{"formula": "Sn2H3CPO3Cl2", "sg": "P-1", "xc": "r²SCAN+rVV10", "cell volume [Å³]": 381.1, "number of atoms in the cell": 24, "volume per atom [Å³]": 15.88}
{"formula": "vysotskite (palladium monosulfide)", "xc": "DFT-r2SCAN", "cell volume [Å³]": 277.9, "number of atoms in the cell": 16, "volume per atom [Å³]": 17.37}
{"formula": "chromic sulfide", "sg": "P-1, no. 2", "xc": "DFT-r2SCAN", "cell volume [Å³]": 341.4, "number of formula units Z": 4, "volume per atom [Å³]": 17.07}
{"formula": "BaLaBiCl8", "sg": "C2", "xc": "PET-OMat-S+D3(BJ) (machine-learned potential)", "cell volume (22 atoms) [Å³]": 574.3}
{"formula": "CaPdGaSn", "sg": "R3m, no. 160", "xc": "DFT-r2SCAN", "cell volume (hexagonal axes) [Å³]": 273.6, "number of atoms in the cell": 12}
{"formula": "In3B3N4P2", "sg": "P3m1, no. 156", "xc": "rev-vdW-DF2", "cell volume [Å³]": 154.9, "number of formula units Z": 1}
{"formula": "Na3Ta12O31", "sg": "Pm, no. 6", "xc": "DFT-r2SCAN", "cell volume (46 atoms) [Å³]": 590.2}
{"formula": "LiAl2", "sg": "Fm-3m, no. 225", "xc": "DFT-PBEsol", "cell volume (Z = 4) [Å³]": 210.3}
{"formula": "ScCoAl2", "sg": "Pnma", "xc": "DFT-r2SCAN", "cell volume (Z = 8) [Å³]": 499.8, "volume per atom [Å³]": 15.62}
{"formula": "wurtzite indium monoarsenide", "xc": "rSCAN", "cell volume (Z = 2) [Å³]": 113.7}
{"formula": "NaLiZnTe2", "sg": "P3m1, no. 156", "xc": "DFT-PBEsol", "cell volume (5 atoms) [Å³]": 128.1}
{"formula": "CaTiN2", "sg": "I-42d, no. 122", "xc": "vdW-DF-C09", "cell volume [Å³]": 221.9, "number of atoms in the cell": 16}
{"formula": "LiNiCoF5", "sg": "C2/c, no. 15", "xc": "r²SCAN+U", "cell volume (Z = 4) [Å³]": 407.4, "volume per atom [Å³]": 12.73}
{"formula": "dibarium stannate", "sg": "Fddd, no. 70", "xc": "r²SCAN+D3(BJ)", "cell volume [Å³]": 1118, "number of formula units Z": 8}
{"formula": "Zr3TiSe8", "sg": "Pmm2, no. 25", "xc": "r²SCAN+D3(BJ)", "cell volume [Å³]": 312.4, "number of atoms in the cell": 12}
{"formula": "BaWO3F2", "sg": "Pmn21, no. 31", "xc": "DFT-HSE06", "cell volume (Z = 4) [Å³]": 473.5}
{"formula": "LiTlCl3", "sg": "Fm-3m, no. 225", "xc": "DFT (LDA)", "cell volume [Å³]": 1245, "number of formula units Z": 8, "volume per atom [Å³]": 31.12}
{"formula": "Sc4SnS2", "sg": "Cmcm", "xc": "DFT-r2SCAN", "cell volume [Å³]": 574.6, "number of formula units Z": 4, "volume per atom [Å³]": 20.52}
{"formula": "orthorhombic CaTiO3", "sg": "Pnma", "xc": "DFT-r2SCAN", "cell volume (Z = 4) [Å³]": 222.8}
{"formula": "Sr4ThO2(O2)4", "sg": "I4/m", "xc": "DFT-r2SCAN", "cell volume (Z = 2) [Å³]": 423.6}
{"formula": "TiWCN", "sg": "R3m, no. 160", "xc": "DFT-r2SCAN", "cell volume (hexagonal axes, Z = 3) [Å³]": 120.6, "volume per atom [Å³]": 10.05}
{"formula": "Ta2O3Cl3", "sg": "Pmmm, no. 47", "xc": "DFT-HSE06", "cell volume [Å³]": 794.2, "number of atoms in the cell": 32}
{"formula": "Ti2Ga2N", "sg": "P63/mmc, no. 194", "xc": "DFT-r2SCAN", "cell volume [Å³]": 141.3, "number of formula units Z": 2}
{"formula": "TlVHCl6", "sg": "P1, no. 1", "xc": "r²SCAN+U+rVV10", "cell volume [Å³]": 229.0, "number of formula units Z": 1}
{"formula": "BaCaMn2Bi4", "sg": "P4mm, no. 99", "xc": "DFT-PBEsol", "remark": "not the ground state", "cell volume (8 atoms) [Å³]": 227.3, "volume per atom [Å³]": 28.41}
{"formula": "WNb2ReS8", "sg": "Pmm2, no. 25", "xc": "rev-vdW-DF2", "cell volume (12 atoms) [Å³]": 220.7, "volume per atom [Å³]": 18.39}
{"formula": "SnZnSeTe", "sg": "R3m, no. 160", "xc": "rVV10", "cell volume (hexagonal axes) [Å³]": 716.8, "number of atoms in the cell": 24}
{"formula": "TiNbAl2", "sg": "I4/mmm, no. 139", "xc": "PET-OMat-S (machine-learned potential)", "cell volume [Å³]": 132.0, "number of formula units Z": 2}
{"formula": "W3MoSe8", "sg": "Pmm2, no. 25", "xc": "PET-OMat-S+D3(BJ) (machine-learned potential)", "cell volume (12 atoms) [Å³]": 239.2, "volume per atom [Å³]": 19.94}
{"formula": "CaAuBi", "sg": "F-43m, no. 216", "xc": "r²SCAN+rVV10", "cell volume [Å³]": 323.8, "number of formula units Z": 4, "volume per atom [Å³]": 26.98}
{"formula": "ThRh2Si2", "sg": "I4/mmm, no. 139", "xc": "DFT-PBEsol", "cell volume [Å³]": 167.1, "number of formula units Z": 2}
{"formula": "CaHf2N3", "sg": "P63/mmc, no. 194", "xc": "DFT-PBEsol", "cell volume [Å³]": 149.2, "number of formula units Z": 2}